{"formula": "BaFe(BO3)2", "sg": "P-1", "xc": "r2SCAN+U and HSE06", "vibrational frequency with the highest IR intensity [1/cm]": 1122, "maximum IR mode intensity [km/mol]": 5652, "total IR intensity [km/mol]": 12804, "highest polar LO phonon frequency [1/cm]": 1375}
{"formula": "YbMgNiH4", "sg": "P213", "xc": "r2SCAN", "vibrational frequency with the highest IR intensity [1/cm]": 1495, "maximum IR mode intensity [km/mol]": 1384, "total IR intensity [km/mol]": 4962, "highest polar LO phonon frequency [1/cm]": 1587}
{"formula": "Bi1 Mn1 O6 Sb1", "sg": "P3̄1c", "xc": "r2SCAN+U and PBEsol+U", "vibrational frequency with the highest IR intensity [1/cm]": 450, "maximum IR mode intensity [km/mol]": 3547, "total IR intensity [km/mol]": 9892, "highest polar LO phonon frequency [1/cm]": 669}
{"formula": "Cr2 O6 U1", "sg": "P3̄1m", "xc": "r2SCAN+U and HSE06", "vibrational frequency with the highest IR intensity [1/cm]": 461, "maximum IR mode intensity [km/mol]": 4139, "total IR intensity [km/mol]": 10902, "highest polar LO phonon frequency [1/cm]": 758}
{"formula": "Co1 Li6 O4", "sg": "P4₂/nmc", "xc": "r2SCAN+U and HSE06", "vibrational frequency with the highest IR intensity [1/cm]": 463, "maximum IR mode intensity [km/mol]": 1427, "total IR intensity [km/mol]": 5250, "highest polar LO phonon frequency [1/cm]": 747}
{"formula": "La2 O4 Pt1", "sg": "Cmce", "xc": "r2SCAN", "vibrational frequency with the highest IR intensity [1/cm]": 317, "maximum IR mode intensity [km/mol]": 1211, "total IR intensity [km/mol]": 5871, "highest polar LO phonon frequency [1/cm]": 585}
{"formula": "Ba3 Er4 O9", "sg": "R32", "xc": "r2SCAN", "vibrational frequency with the highest IR intensity [1/cm]": 249, "maximum IR mode intensity [km/mol]": 3283, "total IR intensity [km/mol]": 12370, "highest polar LO phonon frequency [1/cm]": 686}
{"formula": "B3 Ca4 Na1 O9", "sg": "Ama2", "xc": "r2SCAN", "vibrational frequency with the highest IR intensity [1/cm]": 1270, "maximum IR mode intensity [km/mol]": 2876, "total IR intensity [km/mol]": 12057, "highest polar LO phonon frequency [1/cm]": 1378}
{"formula": "Ca3 O5 Si1", "sg": "P6₃mc", "xc": "r2SCAN", "vibrational frequency with the highest IR intensity [1/cm]": 921, "maximum IR mode intensity [km/mol]": 1624, "total IR intensity [km/mol]": 5997, "highest polar LO phonon frequency [1/cm]": 994}
{"formula": "La2 Mn1 Ni1 O6", "sg": "P2₁/c", "xc": "r2SCAN+U and HSE06", "vibrational frequency with the highest IR intensity [1/cm]": 420, "maximum IR mode intensity [km/mol]": 1245, "total IR intensity [km/mol]": 9513, "highest polar LO phonon frequency [1/cm]": 685}
{"formula": "Ba3 Mn2 O8", "sg": "R3̄m", "xc": "PBEsol+U", "vibrational frequency with the highest IR intensity [1/cm]": 747, "maximum IR mode intensity [km/mol]": 3844, "total IR intensity [km/mol]": 8709, "highest polar LO phonon frequency [1/cm]": 876}
{"formula": "marcasite-type FeP₂", "sg": "Pnnm", "xc": "r2SCAN", "vibrational frequency with the highest IR intensity [1/cm]": 319, "maximum IR mode intensity [km/mol]": 1527, "total IR intensity [km/mol]": 3381, "highest polar LO phonon frequency [1/cm]": 498}
{"formula": "I1 O4 Rb1", "sg": "I4₁/a", "xc": "r2SCAN", "vibrational frequency with the highest IR intensity [1/cm]": 853, "maximum IR mode intensity [km/mol]": 595, "total IR intensity [km/mol]": 1398, "highest polar LO phonon frequency [1/cm]": 884}
{"formula": "C12H12F4O8Zn", "sg": "P-1", "xc": "r2SCAN+rVV10 and r2SCAN", "vibrational frequency with the highest IR intensity [1/cm]": 2994, "maximum IR mode intensity [km/mol]": 5187, "total IR intensity [km/mol]": 18793, "highest polar LO phonon frequency [1/cm]": 3194}
{"formula": "cubic antiperovskite Sr₃BiN", "xc": "r2SCAN+rVV10 and r2SCAN", "vibrational frequency with the highest IR intensity [1/cm]": 242, "maximum IR mode intensity [km/mol]": 4400, "total IR intensity [km/mol]": 4849, "highest polar LO phonon frequency [1/cm]": 345}
{"formula": "Li1 O2 Tb1", "sg": "Pnma", "xc": "r2SCAN", "vibrational frequency with the highest IR intensity [1/cm]": 245, "maximum IR mode intensity [km/mol]": 856, "total IR intensity [km/mol]": 2851, "highest polar LO phonon frequency [1/cm]": 704}